First-principles data

- CO$_2$Pa$_2$ [P$\bar{3}$m1]: DFT-r2SCAN cell volume V (Z = 1) 73.50 Å³
- K6TaNbO16 [C2]: DFT-PBE unit cell volume 769.3 Å³, number of atoms in the cell 48